Within r²SCAN+rVV10, Al$_2$NaKH$_8$ in #166 is found to have a ΔE$_f$ of -0.24 eV atom⁻¹.
La$_5$Ge$_3$C in #193 was studied in DFT (r2SCAN), where its ΔE$_f$ equals -0.73 eV atom⁻¹.
Si2H6Te in Pmn21 was studied in r²SCAN+D4, where its ΔE$_f$ equals -0.01 eV atom⁻¹.
Co$_2$Mn$_2$N in #123 was studied in DFT (r2SCAN), where its ΔE$_f$ equals -0.20 eV atom⁻¹.